r2SCAN+rVV10 gives Zn–Ga–O glass (34.7 at.% Zn, 12.2 at.% Ga and 53.1 at.% O) (remark: a learned potential made the glass; this method failed its lab check; its conductivities tend to be low) an Allen–Feldman thermal conductivity κ_AF at T = 100 K of 0.479 W m-1 K-1, an Allen–Feldman thermal conductivity κ_AF at T = 150 K of 0.606 W m-1 K-1, an Allen–Feldman thermal conductivity κ_AF at T = 200 K of 0.688 W m-1 K-1, an Allen–Feldman thermal conductivity κ_AF at T = 250 K of 0.743 W m-1 K-1, an Allen–Feldman thermal conductivity κ_AF at T = 400 K of 0.827 W m-1 K-1 and an Allen–Feldman thermal conductivity κ_AF at T = 500 K of 0.851 W m-1 K-1.